Simulation summary

Formula; Symmetry; Case; Theory; Result
monoclinic vanadium(IV) oxide(001); P21/c; 2 O termination above V; r2SCAN meta-GGA; μ_loc (topmost V atoms) 0.39 μB
AlCrSe3; Cmc21; (010) surface, ending in Se over Se and Al; r2SCAN+rVV10; μ_loc (topmost Cr atoms) 2.93 μB
MnK2P2S6(001); P21/c; 2 S termination above P; r2SCAN+rVV10; μ_loc (topmost Mn atoms) 4.33 μB
Ce5Tl3; I4/mcm; (110) surface, ending in half a plane of Ce2Tl2 over 2 Ce; r2SCAN meta-GGA; μ_loc (topmost Ce atoms) 0.59 μB